Calculated properties

[r2SCAN] WNb3 (P4/mmm): volume of the unit cell (4 atoms) = 69.42 Å³
[PET-OMAD-S (machine-learned potential)] scheelite-type CaSeO4: unit cell volume (Z = 4) = 294.7 Å³
[Stillinger-Weber (force field)] Zn4STe3 (Cm): volume of the unit cell = 418.1 Å³, number of formula units Z = 2
[r2SCAN] Pd2PbSb (P-6m2): volume of the conventional unit cell (Z = 1) = 85.00 Å³
[PBE] ScNi3Zn2 (P6/mmm): cell volume (Z = 3) = 254.9 Å³
[PET-OMAD-S (machine-learned potential)] GaN (C2/m): unit cell volume (8 atoms) = 95.04 Å³
[PBE] CdTaO3 (Pm-3m): cell volume = 65.38 Å³, number of atoms in the cell = 5, volume per atom = 13.08 Å³
[r2SCAN] Mn6Co6BP5 (P-62m): unit-cell volume = 197.6 Å³, number of formula units Z = 1
[vdW-DF-cx] InGaS2 (P-6m2): unit cell volume (8 atoms) = 191.5 Å³
[r²SCAN+U] BiMnO4 (Cmcm): unit cell volume (24 atoms) = 348.2 Å³, volume per atom = 14.51 Å³
[PBE] HfSnSO3 (Cm): volume of the unit cell = 356.5 Å³, number of atoms in the cell = 24
[PBEsol] Ag2HgSnS3Te (Cm): cell volume V = 412.8 Å³, number of atoms in the cell = 16
[r2SCAN] RbAg3Au2 (Cmcm): unit-cell volume = 577.7 Å³, number of atoms in the cell = 24
[revPBE] CuFeSe2 (P-42m): conventional cell volume = 180.5 Å³, number of atoms in the cell = 8
[r²SCAN+rVV10] TaNbGe2As6 (P-1): unit cell volume (40 atoms) = 773.2 Å³
[r2SCAN] Mn2Pt5Cu (Cmmm): volume of the conventional unit cell = 232.6 Å³, number of atoms in the cell = 16, volume per atom = 14.54 Å³
[r2SCAN] Rh2SiTe2 (P-3m1): unit cell volume = 105.6 Å³, number of formula units Z = 1, volume per atom = 21.12 Å³
[PBEsol] Mg2Cd3O5 (Imm2): unit cell volume = 286.7 Å³, number of formula units Z = 2
[r2SCAN] Rb2PbTi2O6 (I4/mmm): cell volume (22 atoms) = 341.9 Å³, volume per atom = 15.54 Å³
[PBE] LaScAl2O6 (P-3m1): conventional cell volume (Z = 1) = 121.1 Å³
[optPBE-vdW] Nb5Pd (Cmmm): unit cell volume = 211.9 Å³, number of formula units Z = 2, volume per atom = 17.66 Å³
[N12] B5N4As (Imm2) (remark: doubtful: it relaxed to a cell whose proportions differ from the given one's by over 8%): cell volume (20 atoms) = 138.3 Å³
[PBEsol] In4AlN5 (Cm): volume of the conventional unit cell = 286.6 Å³, number of formula units Z = 2
[AM05] In5AsSb4 (R3m): unit-cell volume (hexagonal axes) = 1010 Å³, number of formula units Z = 3